Task: estimate the DFT-r2SCAN result for In2MgCu2S5 [No. 8].
Answer: relative change in cell parameter a (%) for a relative volume change of 1% 0.33, percent change in lattice parameter b per 1% change in volume 0.31 and percent change in lattice parameter c per 1% change in volume 0.36

Q: What does r2SCAN+U give for TiAlO3 [No. 1]?
A: The relative change in cell parameter a (%) for a relative volume change of 1% is 0.33, the percent change in lattice parameter b per 1% change in volume is 0.37 and the percent change in lattice parameter c per 1% change in volume is 0.35.